Simulation summary

| Compound | Space group | Method | Result |
|---|---|---|---|
| NiYH3 | Cmcm | r²SCAN | cell volume 186.0 Å³; number of atoms in the cell 20; volume per atom 9.300 Å³ |
| CrBrCl2 | C2/m | r2SCAN+rVV10 | cell volume V (Z = 4) 377.6 Å³; volume per atom 23.60 Å³ |
| α-lithium nitride | - | PET-MAD-S 1.6 (machine-learned potential) | volume of the conventional unit cell 43.57 Å³; number of atoms in the cell 4 |
| molybdenum phosphide (MoP) | P-6m2 | SevenNet-0 (machine-learned potential) | unit-cell volume 29.20 Å³; number of atoms in the cell 2 |
| iron digermanide (FeGe2) | I4/mcm | PBE+D3 | unit cell volume (12 atoms) 166.6 Å³; volume per atom 13.88 Å³ |
| Na3AsSe3 | P213 | GGA-PBE | volume of the conventional unit cell 728.2 Å³; number of formula units Z 4 |
| CuNi | Pm-3m | EAM (force field) | volume of the conventional unit cell 24.21 Å³; number of formula units Z 1 |
| half-Heusler NiMnSb | - | HSEsol | conventional cell volume (Z = 4) 201.6 Å³ |
| copper monotelluride (CuTe) | F-43m | GGA-PBEsol | conventional cell volume 194.3 Å³; number of atoms in the cell 8 |
| Sn3Nb4 | I4/mmm | PET-OMat-S (machine-learned potential) | volume of the unit cell 278.8 Å³; number of formula units Z 2; volume per atom 19.92 Å³ |
| ordered GeS0.25Se0.75 | Pm | vdW-DF2 | cell volume V (8 atoms) 232.4 Å³; volume per atom 29.06 Å³ |
| CdGeSe2 | P4mm | r2SCAN+rVV10 | conventional cell volume 95.54 Å³; number of atoms in the cell 4 |